Simulation summary

DFT-r2SCAN run on cubic IrPTi in #216 finished: volume of the conventional unit cell (Z = 4) = 191.9 Å³